Simulation summary

| Compound | Symmetry | Case | Functional | Remark | Result |
|---|---|---|---|---|---|
| SrGaAlS4 | P4/nbm | Li on Sr's site, in the growth that favours it most | r2SCAN with HSE06 band edges | further charges may be stable | ΔHf (EF = E_VBM + Eg/2) 0.61 eV |
| Sr2MnNpO6 | No. 14 | - | hybrid DFT (HSE06) | - | calculated bandgap 2.27 eV |
| LaRh2Zn3 | No. 191 | uniaxial strain ε = -1% along [1-100] | DFT-PBEsol | - | lowest zone-center optical phonon frequency (negative if imaginary) 85.74 cm-1 |
| Y2ScTe | Amm2 | - | r2SCAN+rVV10 | - | CIE L* 77; CIELAB red-green coordinate a* -3; CIELAB b* (+ yellow, − blue) 15; CIELAB chroma C* 15 |
| Ba3In2(PO4)4 | No. 14 | 300 K | DFT (r2SCAN) | - | phonon frequency at which cumulative κ_lat reaches 50% of the total 39 cm-1; phonon frequency at which cumulative κ_lat reaches 90% of the total 138 cm-1 |
| Mg3TeO6 | R-3 | interstitial Te, in the growth that favours it most | r2SCAN with HSE06 band edges | further charges may be stable | formation energy in the +5 charge state with the Fermi level at the valence band maximum -3.12 eV; formation energy in the +4 charge state with the Fermi level at the valence band maximum -3.52 eV; formation energy in the +3 charge state with the Fermi level at the valence band maximum -0.67 eV; formation energy in the +2 charge state with the Fermi level at the valence band maximum 2.37 eV |
| Y6Si2BiTe3 | No. 12 | - | r2SCAN+rVV10 | - | daylight transmittance of a 10 nm film 41 %; width of the hyperbolic region 0.00 eV; average interband ε₂ between 800 and 2500 nm 4.1 |
| Mg3CdSe4 | No. 215 | - | r2SCAN+rVV10 | - | average on-site force constant of Mg 99 N/m; average on-site force constant of Cd 92 N/m; average on-site force constant of Se 115 N/m |
| YSeCl | No. 59 | - | r2SCAN+rVV10 | - | abs(CQ) for Cl 7.61 MHz; highest-frequency Cl NQR line 4.07 MHz |
| CaAgGa3 | No. 107 | - | PBEsol+SOC | - | density of states within about 0.2 eV of the Fermi energy 0.347 states/eV per atom |
| Al4SiO8 | No. 12 | 300 K | DFT (r2SCAN) | - | single-grain lattice thermal conductivity κl (a axis, 100 nm grain) 9.5 W m⁻¹ K⁻¹; b-axis κph within one 100 nm crystallite 28 W m⁻¹ K⁻¹; intragrain lattice thermal conductivity along c for a grain size of 100 nm 12 W m⁻¹ K⁻¹ |
| melt-quenched amorphous (SnO2)0.837(Al2O3)0.163 | - | - | r2SCAN+rVV10 | a learned potential made the glass; this method failed its lab check; its conductivities tend to be low | κAF at 600 K 0.990 W m⁻¹ K⁻¹ |
| Nb4Sn3 | No. 139 | - | DFT (r2SCAN) | - | 11 component of the elastic stiffness tensor in Voigt notation 219 GPa; 12 component of the elastic stiffness tensor in Voigt notation 112 GPa; 13 component of the elastic stiffness tensor in Voigt notation 103 GPa; 33 component of the elastic stiffness tensor in Voigt notation 245 GPa; 44 component of the elastic stiffness tensor in Voigt notation 72.1 GPa; 66 component of the elastic stiffness tensor in Voigt notation 104 GPa |
| InAsS3 | No. 36 | valence-band holes | HSE06+SOC | - | maximum PF/τ at 300 K 14 ×10¹⁰ W/(m K² s); maximum PF/τ at 600 K 37 ×10¹⁰ W/(m K² s); maximum PF/τ at 900 K 53 ×10¹⁰ W/(m K² s) |
| V3Fe | No. 123 | - | DFT (r2SCAN) | - | DOS at the Fermi level 0.69 per eV per atom |
| Pt2P | No. 36 | - | DFT (r2SCAN) | - | interband contribution to ε2 at 0.5 eV 32; interband contribution to ε2 at 0.75 eV 32; interband contribution to ε2 at 1 eV 35; interband contribution to ε2 at 1.25 eV 35; interband contribution to ε2 at 1.5 eV 33; interband contribution to ε2 at 2 eV 24 |
| TiTaB4 | No. 71 | - | DFT (r2SCAN) | - | ρ 8.54 g/cm3; E_coh 7.17 eV per atom; DOS(EF) 0.232 per eV per atom |
| α-Al2O3 | - | complex of a Ca-on-Al substitution and a C-on-Al substitution | hybrid DFT (HSE06) | C_Al–Ca_Al(-6) can rearrange into a lower defect; C_Al–Ca_Al(-6) has rearranged away from the named sites; the host may rearrange around C_Al–Ca_Al(-6); C_Al–Ca_Al(-6) may not be converged; shallow levels aren't counted | most negative stable charge state -6 e |
| Sn3TeSe2 | No. 164 | - | r2SCAN+rVV10 | - | formation energy -0.38 eV per atom |
| SrMg2I6 | C2/m | - | r2SCAN+rVV10 | - | formation energy -1.43 eV per atom |
| CsK2Ca2Cl7 | No. 139 | - | r2SCAN+rVV10 | - | ΔE_hull 34 meV per atom; E_coh 3.92 eV per atom; ρ 2.40 g/cm3 |
| Ge6SiC | R3m | (11-20) surface, 7.6 Å film | DFT (r2SCAN) | - | E_vac − E_VBM 4.87 eV |
| TiCo2Pt | P4/mmm | - | DFT (r2SCAN) | - | Ti 3d orbital occupancy per atom 2.9; normalized first moment of the occupied Ti 3d projected density of states about EF -2.75 eV; Co 3d orbital occupancy per atom 7.8; normalized first moment of the occupied Co 3d projected density of states about EF -2.18 eV; Pt 5d orbital occupancy per atom 8.9; normalized first moment of the occupied Pt 5d projected density of states about EF -4.33 eV |
| BaSrSc4O8 | F-43m | - | DFT (r2SCAN) | - | calculated bandgap 3.81 eV |